Calculated properties

According to r²SCAN, BaCaP4O12 (P21/c) has an electronic band gap at the r2SCAN level without SOC of 6.41 eV.

At the HSE level, K2LiAgSe2 (potassium lithium silver selenide) (Ibam) shows a calculated band gap E_g of 2.3 eV.

According to r²SCAN, LaIrPd intermetallic (Imma) has a worst-axis ρ_0λ of 19.5 ×10⁻¹⁶ Ω m².

According to r²SCAN, LaRhGeF (P4/nmm) has a Ge 4s PDOS per atom integrated over occupied states of 1.4, a centre of gravity of the occupied Ge 4s states with respect to the Fermi energy of -9.24 eV, a Ge 4p PDOS per atom integrated over occupied states of 2.8, a centre of gravity of the occupied Ge 4p states with respect to the Fermi energy of -3.21 eV, a F 2p PDOS per atom integrated over occupied states of 5.5 and a centre of gravity of the occupied F 2p states with respect to the Fermi energy of -7.66 eV.

At the r²SCAN level, Mo2Cr3Fe intermetallic (R-3m) (remark: metallic, and in good metals electrons carry most of the heat) shows a B/G of 2.95, a longitudinal wave speed c_L of 6.42 km s⁻¹, a transverse speed of sound of 3.11 km s⁻¹, a v_m of 3.49 km s⁻¹, a characteristic Debye temperature Θ of 443 K and a minimum lattice contribution to the thermal conductivity of 1.3 W m-1 K-1.

According to r²SCAN shifted to the HSE06 gap + spin-orbit coupling, Cs2Pb2TeSe2 (C2/m) has a calculated E_onset − E_g of 0.63 eV, an absorption threshold for vertical transitions at α = 10 μm⁻¹ of 1.81 eV, a direct optical absorption coefficient α at λ = 589 nm of 21 per μm and a maximum theoretical PV efficiency for a 0.5-micrometer-thick absorber (direct absorption only) of 13.2 %.

According to r²SCAN + spin-orbit coupling, VSn2 (I4/mcm) has a magnetocrystalline anisotropy K of 0.30 MJ/m³ and a MCA energy of 0.12 meV per magnetic atom.

According to r²SCAN, Pd2AgZn2 intermetallic (P4/mbm) has a Pd 4d partial density of states at the Fermi level per eV per Pd atom of 0.14, an Ag 4d partial density of states at the Fermi level per eV per Ag atom of 0.040 and a Zn 3d partial density of states at the Fermi level per eV per Zn atom of 0.006.

According to r²SCAN+U, EuMn7O12 (europium manganese oxide) (Im-3) has a mean net atomic charge of Eu from Bader analysis of 1.93 e, a mean net atomic charge of Mn from Bader analysis of 1.82 e and a mean net atomic charge of O from Bader analysis of -1.22 e.

According to r²SCAN+rVV10, Pnma Ni3B(010) on R-3m CuAlO2(01-12) has a shortest interfacial contact distance of 1.90 Å and an interface dipole barrier of 0.279 eV.

At the r²SCAN+D3(BJ)-ATM level, C14H4Se12 (P-1) (on the lattice of C14H4S12) shows a directional harmonic mean hole mass ⟨1/m_h*⟩⁻¹ of 1.114 m_0.

According to r²SCAN+rVV10 with HSE06 band edges, the Cu2O(110)/InGaAs2(100) [zincblende (110)] heterojunction has a valence band offset ΔE_v (positive if lower in the substrate) of -0.44 eV and a conduction band offset ΔE_c (positive if lower in the substrate) of 0.96 eV.